r2SCAN meta-GGA predicts that Ti3Ni20P6 (space group R3m) has a volume of the unit cell (hexagonal axes) of 969.2 Å³ and a number of atoms in the cell of 87.

SevenNet-0+D3(BJ) (machine-learned potential) gives triclinic ordered Hf0.5Zr0.25Ti0.25Cl4 (space group P1, no. 1) a volume of the unit cell of 521.3 Å³ and a number of atoms in the cell of 20.

r2SCAN meta-GGA gives monoclinic Na3Nb5O10 (space group C2, no. 5) a volume of the unit cell (Z = 2) of 447.8 Å³ and a volume per atom of 12.44 Å³.

r2SCAN meta-GGA predicts that KAsO3 (space group Pbcm) has a volume of the unit cell of 302.2 Å³ and a number of atoms in the cell of 20.